{"formula": "monoclinic Ca₂Pd₆Ga", "sg": "C2/m", "xc": "DFT-PBEsol", "unit cell volume [Å³]": 317.4, "number of formula units Z": 2}
{"formula": "tetragonal Rb₄ZrTe₄", "sg": "P4₂/nmc", "xc": "DFT-HSE06", "unit cell volume (18 atoms) [Å³]": 853.2}
{"formula": "cubic Ga₄As₃P", "sg": "P4̄3m", "xc": "PET-OMat-S (machine-learned potential)", "unit cell volume (8 atoms) [Å³]": 184.5}
{"formula": "monoclinic CaZn₂CdO₄", "sg": "Pm", "xc": "DFT-PBEsol", "unit cell volume (Z = 1) [Å³]": 109.0}
{"formula": "tetragonal CaRhP", "sg": "P4₂/mmc", "xc": "DFT-PBEsol", "unit cell volume (Z = 2) [Å³]": 132.6, "volume per atom [Å³]": 22.11}
{"formula": "Na2SrGeBr6", "sg": "R3", "xc": "DFT (LDA)", "unit cell volume (hexagonal axes) [Å³]": 879.8, "number of formula units Z": 3}
{"formula": "trigonal VSnPtSe₆", "sg": "P3m1", "xc": "rev-vdW-DF2", "unit cell volume (Z = 1) [Å³]": 202.7}
{"formula": "C40 TaSi₂", "xc": "DFT-PBEsol", "unit cell volume (Z = 3) [Å³]": 129.3}
{"formula": "orthorhombic CaLaPtZn", "sg": "Amm2", "xc": "DFT-r2SCAN", "unit cell volume [Å³]": 202.7, "number of formula units Z": 2, "volume per atom [Å³]": 25.34}
{"formula": "stannite Cu2CdSnS4", "sg": "I-42m", "xc": "DFT-r2SCAN", "unit cell volume [Å³]": 339.1, "number of atoms in the cell": 16, "volume per atom [Å³]": 21.19}
{"formula": "LiTlS", "sg": "P3m1", "xc": "MACE-MPA-0 (machine-learned potential)", "unit cell volume [Å³]": 74.53, "number of formula units Z": 1}
{"formula": "rhombohedral GeSb₂S₂Te₂", "sg": "R3m", "xc": "DFT (LDA)", "unit cell volume (hexagonal axes, Z = 3) [Å³]": 519.5, "volume per atom [Å³]": 24.74}
{"formula": "orthorhombic HgCd₂SeS₂", "sg": "Cmc2₁", "xc": "r²SCAN+rVV10", "unit cell volume [Å³]": 631.2, "number of formula units Z": 4}
{"formula": "BaAuAs", "sg": "P-6m2", "xc": "DFT-HSE06", "unit cell volume [Å³]": 82.63, "number of atoms in the cell": 3}
{"formula": "orthorhombic In₂GaSb₃", "sg": "Cmc2₁", "xc": "PET-OMat-S+D3(BJ) (machine-learned potential)", "unit cell volume (24 atoms) [Å³]": 787.8}
{"formula": "orthorhombic ScCuAlIn", "sg": "Pmmm", "xc": "DFT-r2SCAN", "unit cell volume [Å³]": 71.20, "number of formula units Z": 1}
{"formula": "cubic TiCu₃", "sg": "Pm3̄m", "xc": "DFT-HSE06", "remark": "doubtful", "unit cell volume [Å³]": 54.75, "number of atoms in the cell": 4, "volume per atom [Å³]": 13.69}
{"formula": "CaIrSn", "sg": "P4/nmm", "xc": "DFT-PBEsol", "unit cell volume (6 atoms) [Å³]": 135.1}
{"formula": "cubic ThAg₂Hg", "sg": "Fm3̄m", "xc": "DFT-PBEsol", "unit cell volume [Å³]": 346.1, "number of atoms in the cell": 16, "volume per atom [Å³]": 21.63}
{"formula": "orthorhombic KCoVO₄", "sg": "Pnma", "xc": "PBE+U", "unit cell volume (28 atoms) [Å³]": 428.4}
{"formula": "trigonal BaSrGe₄", "sg": "P3̄m1", "xc": "DFT-r2SCAN", "unit cell volume (6 atoms) [Å³]": 159.4}
{"formula": "hexagonal TaW₂N₂", "sg": "P6₃/mmc", "xc": "DFT-r2SCAN", "unit cell volume (Z = 2) [Å³]": 115.8}
{"formula": "orthorhombic Sr₂PdH₄", "sg": "Pnma", "xc": "DFT-r2SCAN", "unit cell volume [Å³]": 405.2, "number of formula units Z": 4, "volume per atom [Å³]": 14.47}
{"formula": "monoclinic YAlGa₂N₄", "sg": "Cm", "xc": "DFT-PBE", "unit cell volume (16 atoms) [Å³]": 173.5}